Compound  Space group  System  Functional  Remark  Result  observed
Pt2PdCoO6(021)  Cmmm  terminated by 2 O over O, from the bulk band edges  r2SCAN+U  -  surface electron affinity 5.11 eV  -
AlCs3O3(100)  P2_1/c  terminated by Cs over O, from the bulk band edges  r²SCAN  -  surface electron affinity -0.42 eV  -
barium sulfate (BaSO4)  Pnma  (100) surface, terminated by BaO over 3 O, from the bulk band edges  r²SCAN  -  surface electron affinity -1.23 eV  -
WO3  Pm-3m  (100) surface, ending in half a plane of O over WO2, from the bulk band edges  r²SCAN  -  surface electron affinity 6.36 eV  WO3 (P21/c): surface electron affinity = 6.4 eV
In5PAs2Sb2  I-4m2  (100) surface, 4.4 Å film  HSE  -  surface electron affinity 3.52 eV  -
Al2SiTe(101)  I-42d  terminated by half a layer of Al over Te, from the bulk band edges  r2SCAN+rVV10  -  surface electron affinity 3.72 eV  -
aluminum nitride (AlN)  P4_2/mnm  (110) surface, 5.6-Å-thick slab  GGA-PBEsol  -  surface electron affinity 4.31 eV  AlN (wurtzite, P63mc): surface electron affinity = 1.9 eV (298 K)
SnTiO4(100)  I4_1md  terminated by O over TiSnO2, from the bulk band edges  HSE  -  surface electron affinity 5.06 eV  -
Au2BaGeSe4(011)  I222  terminated by half a layer of Ba over Se, from the bulk band edges  r2SCAN+rVV10  -  surface electron affinity 3.06 eV  -
SbSe2(111)  C2/m  terminated by Se over Se and Sb, from the bulk band edges  HSE  -  surface electron affinity 4.35 eV  -
rock-salt rubidium fluoride(100)  -  terminated by RbF over RbF, from the bulk band edges  HSE  -  surface electron affinity -0.44 eV  -
potassium niobate (KNbO3)  R-3  (10-11) surface, 9.1-Å-thick slab  rev-vdW-DF2  -  surface electron affinity 2.09 eV  -
AgV3O8  P21/m  (10-1) surface, ending in half a plane of Ag over O, from the bulk band edges  r²SCAN  -  surface electron affinity 5.08 eV  -
cesium lanthanum sulfate (CsLa(SO4)2)  P2_1/c  (10-2) surface, terminated by 2 O over O, from the bulk band edges  HSE  -  surface electron affinity 1.14 eV  -
SrAg2SiSe4  I222  (001) surface, ending in Ag over 2 Se, from the bulk band edges  r2SCAN+rVV10  -  surface electron affinity 3.93 eV  -
Ga3InSe4  -  atomically thin sheet  SCAN  doubtful  electron affinity 4.04 eV  -
β-SrHN(010)  -  3.9-Å-thick slab  vdW-DF-cx  -  surface electron affinity 2.02 eV  -
pentahydroborite (CaB2O(OH)6·2H2O)  -  (001) surface, terminated by H over OH, from the bulk band edges  HSE  -  surface electron affinity -0.04 eV  -
Ga5InTeSe5  Cm  atomically thin sheet, 2L  HSE12s  doubtful  surface electron affinity 3.66 eV  -
SnGe7Te8(01-15)  R3m  terminated by 4 Ge over 4 Te, from the bulk band edges  HSE  -  surface electron affinity 3.83 eV  -
gallium niobate (GaNbO4)  I4_1md  (110) surface, 9.3-Å-thick slab  r²SCAN  -  surface electron affinity 5.21 eV  -
α-yttrium fluorosulfide(101)  -  terminated by S over F, from the bulk band edges  HSE  -  surface electron affinity 4.55 eV  -
silver aluminum telluride (AgAlTe2)  -  slab cut parallel to the (010) plane, approximately 9 Å thick, {110} in cubic notation, with selenium replacing the outermost tellurium  PBEsol+D3(BJ)  -  electron affinity 4.33 eV  -
NiBF5(010)  C2/c  terminated by 2 F over B, from the bulk band edges  HSE  -  surface electron affinity 3.94 eV  -
Ba2LaBiO6  C2/m  (11-1) surface, ending in O over LaBiO2, from the bulk band edges  r²SCAN  -  surface electron affinity 2.58 eV  -
In3TlS5(010)  C2/m  terminated by In3TlS5 over In3TlS5, from the bulk band edges  r²SCAN  -  surface electron affinity 4.25 eV  -
zinc orthoborate (Zn3(BO3)2)  P-1  (110) surface, terminated by ZnO over Zn2O3, from the bulk band edges  r²SCAN  -  surface electron affinity 3.63 eV  -
BiGaNi2Zr2(001)  I-42d  terminated by half a layer of Ni over Zr, from the bulk band edges  HSE  -  surface electron affinity 3.78 eV  -
GaTaO4  Cmmm  (010) surface, ending in O over GaTaO2, from the bulk band edges  HSE  -  surface electron affinity 4.66 eV  -
TiZr2Ba3O9(01-11)  P-3m1  terminated by Ba3O3 over Zr2TiO6, from the bulk band edges  r²SCAN  -  surface electron affinity 0.69 eV  -
Pb4GeTe5(110)  I4  14.2-Å-thick slab  rev-vdW-DF2  -  surface electron affinity 3.49 eV  -
HfCa6O8(100)  Fm-3m  terminated by O over Ca4O2, from the bulk band edges  HSE  -  surface electron affinity -0.40 eV  -